Calculated properties

CaIn2Te4 (I422)
functional: r²SCAN+rVV10
net magnetic moment: 0.00 μB per formula unit

lead sulphate (I41/a)
functional: DFT (PBE)
net magnetic moment: 0.00 μB per formula unit

TaNi2Ru (Cmcm)
functional: DFT (PBEsol)
net magnetic moment: 0.00 μB per formula unit

ScMnRh2 (P4/mmm)
functional: optB86b-vdW
net magnetic moment: 4.32 μB per formula unit

Rb3K3NiO4 (P63mc)
functional: DFT (r2SCAN)
remark: another spin order may be lower
net magnetic moment: 2.00 μB per formula unit

Os2Pt (R-3m)
functional: DFT (r2SCAN)
net magnetic moment: 0.00 μB per formula unit

KMgAsO4 (Pna21)
functional: DFT (r2SCAN)
net magnetic moment: 0.00 μB per formula unit

La2BiSbO4Se2 (Amm2)
functional: DFT (r2SCAN)
net magnetic moment: 0.00 μB per formula unit

tetragonal TlInSe2 (I4/mcm)
functional: DFT (r2SCAN)
net magnetic moment: 0.00 μB per formula unit

K2InSb2 (C2/m)
functional: r²SCAN+rVV10
net magnetic moment: 0.00 μB per formula unit

MgCd2Fe3O8 (C2/m)
functional: r²SCAN+U
net magnetic moment: 0.00 μB per formula unit

MnPd6Bi (Fm-3m)
functional: DFT (r2SCAN)
net magnetic moment: 0.00 μB per formula unit

Co2FeRuS5 (C2/m)
functional: r²SCAN+rVV10
net magnetic moment: 0.50 μB per formula unit

YFe2Ge2 (I4/mmm)
functional: hybrid DFT (HSE06)
remark: doubtful: the run may have ended in a false, metastable or unconverged electronic or spin state
net magnetic moment: 2.28 μB per formula unit

Re6BeB2 (Pbcn)
functional: DFT (r2SCAN)
net magnetic moment: 0.00 μB per formula unit

K3BAs2 (C2/c)
functional: DFT (r2SCAN)
net magnetic moment: 0.00 μB per formula unit